[DFT (r2SCAN)] IrPdGa2 (P4/mmm): formation energy relative to the convex hull = 46 meV per atom, cohesive energy Ec = 4.74 eV/atom, density of states at the Fermi level = 0.26 per eV per atom, γ_bare = 2.48 mJ/(mol K²), ρ = 12.77 g cm⁻³, ΔHf (incl. SOC) = -0.492 eV/atom
[DFT (r2SCAN)] a-Fe₆₆Hf₁₆B₁₈ (at.%) (remark: a learned potential made the glass): phonon entropy at 300 K = 3.33 k_B per atom, ZPE = 45.1 meV per atom
[DFT (r2SCAN)] MgTiRhZn (P4mm): formation energy relative to the convex hull = 26 meV per atom, cohesive energy Ec = 3.83 eV/atom, density of states at the Fermi level = 0.54 per eV per atom, γ_bare = 5.12 mJ/(mol K²), ρ = 6.35 g cm⁻³
[PBEsol+DMFT] VRuSi (I4mm): Sommerfeld coefficient = 5.172 mJ/(mol K²)
[a learned potential, harmonic, at constant volume, without any electrons' part, on a structure that the potential relaxed and DFT didn't] Na5AgAl2F12 (R3): harmonic phonon heat capacity at 298 K calculated with a machine-learned potential = 416 J/(mol K)
[PBEsol+DMFT] CoNi₇B₄ (Amm2): Sommerfeld coefficient = 27.40 mJ/(mol K²)
[r2SCAN+U] Sr3ZnCoO6 (C2/c): S_vib(50 K) = 14 J/(mol K), S_vib(100 K) = 62 J/(mol K), S_vib(200 K) = 162 J/(mol K), S_vib(298 K) = 244 J/(mol K), S_vib(600 K) = 417 J/(mol K), S_vib(1000 K) = 552 J/(mol K)
[DFT (r2SCAN)] BaPdIn2Sn (I4mm): formation energy relative to the convex hull = 0.0 meV per atom, cohesive energy Ec = 3.51 eV/atom, density of states at the Fermi level = 0.41 per eV per atom, γ_bare = 4.80 mJ/(mol K²), ρ = 7.24 g cm⁻³, ΔHf (incl. SOC) = -0.672 eV/atom
[DFT (r2SCAN)] Ni₃Sn alloyed with Cu at 2 of 18 Ni positions: volumetric change from elements to compound = -14.82 %, formation enthalpy ΔHf = -0.1430 eV/atom, decomposition energy (compound minus competing phases) = 0.0230 eV/atom
[PET-OMAD-S (machine-learned potential)] RuIr (P4/mmm): softest optical mode frequency at q = 0 (negative if unstable) = 163.4 1/cm, isotropically averaged linear thermal expansion coefficient (TEC) at 300 K = 6.474 ppm/K, linear thermal expansivity normal to the c-axis at 300 K = 6.222 ppm/K, c-axis coefficient of thermal expansion (CTE) at 300 K = 6.976 ppm/K, overall Grueneisen parameter (T = 300 K) = 2.341, molar heat capacity at constant pressure and 300 K = 47.80 J/(mol K)
[DFT (r2SCAN)] Sr₂CaSbO₆ (C2/m): formation energy relative to the convex hull = 55 meV per atom, cohesive energy Ec = 5.04 eV/atom, density of states at the Fermi level = 0.65 per eV per atom, γ_bare = 15.4 mJ/(mol K²), ρ = 5.01 g cm⁻³, ΔHf (incl. SOC) = -2.514 eV/atom
[DFT (r2SCAN)] Sr₂Au₂Zn₃ (C2/m): formation energy relative to the convex hull = 66 meV per atom, cohesive energy Ec = 2.61 eV/atom, density of states at the Fermi level = 0.50 per eV per atom, γ_bare = 8.33 mJ/(mol K²), ρ = 7.93 g cm⁻³, ΔHf (incl. SOC) = -0.500 eV/atom
[DFT (r2SCAN)] SrAu₅Al₃ (Cmcm): formation energy relative to the convex hull = 47 meV per atom, cohesive energy Ec = 3.83 eV/atom, density of states at the Fermi level = 0.34 per eV per atom, γ_bare = 7.20 mJ/(mol K²), ρ = 10.52 g cm⁻³, ΔHf (incl. SOC) = -0.554 eV/atom
[DFT (r2SCAN)] Ti7NbN8 (Fm-3m): isobaric heat capacity at 300 K = 310 J/(mol K), gravimetric heat capacity (T = 300 K) = 0.574 kJ/(kg K), electronic heat capacity = 5 J/(mol K)
[DFT (r2SCAN)] HgZnF6 (P-1): formation energy relative to the convex hull = 73 meV per atom, cohesive energy Ec = 2.47 eV/atom, density of states at the Fermi level = 0.17 per eV per atom, γ_bare = 3.20 mJ/(mol K²), ρ = 5.53 g cm⁻³, ΔHf (incl. SOC) = -1.580 eV/atom
[DFT (r2SCAN)] CaCoAs₂ (P4/nmm): formation energy relative to the convex hull = 58 meV per atom, cohesive energy Ec = 3.83 eV/atom, density of states at the Fermi level = 0.45 per eV per atom, γ_bare = 4.24 mJ/(mol K²), ρ = 5.43 g cm⁻³